| Formula | Symmetry | System | Theory | Remark | Theoretical E_g [eV] | observed |
|---|---|---|---|---|---|---|
| AlB4Hf | P6/mmm, #191 | superlattice period 2 + 2 | MN12-L | - | 0.00 | - |
| ordered Sn0.6Si0.4 | R3m, #160 | - | HISS | - | 0.52 | - |
| As2Cd | I4122, #98 | - | DD-r2SCANH with spin-orbit coupling | - | 0.98 | band gap = 1.0 eV (298 K) |
| B6P | R-3m | on the r2SCAN structure | TASK | - | 2.85 | band gap = 3.3 eV (boron carbide type, 300 K, indirect, E perpendicular to c, optical absorption) |
| AsLaSSr | R3m, #160 | - | WC | - | 0.68 | - |
| GeSSr3 | Pm-3m, #221 | constrained to the Sr3SnS lattice | DFT (r2SCAN) | - | 0.00 | - |
| Ni2O6SbTm | R3, #146 | - | hybrid DFT (HSE06) | 4f levels left out | 4.23 | - |
| Sc3Al5O12 | Ia-3d | - | DFT (r2SCAN) | - | 4.53 | - |
| Li6PbI8 | Fm-3m | - | hybrid DFT (HSE06) | - | 3.68 | - |
| HO12P3Sr5 | P63/m, #176 | - | hybrid DFT (HSE06) | - | 5.73 | - |
| AlCoMn2 | F-43m, #216 | biaxially strained by +1.5% in the (110) plane, cell otherwise fixed | PBEsol+DMFT | - | 0.00 | - |
| Np2TcIr3P4 | P-4m2 | - | DFT (r2SCAN) | - | 0.00 | - |
| Y4Pt2N | P4/mmm | - | DFT (r2SCAN) | - | 0.00 | - |
| Cu14MgHg6In13BS35 | P1 | - | r2SCANh | - | 0.80 | - |
| AsCsRb2 | Fm-3m, #225 | - | hybrid DFT (HSE06) | - | 1.20 | - |
| GeRu4Zn2Zr | P4/mmm, #123 | - | DFT (r2SCAN) | - | 0.00 | - |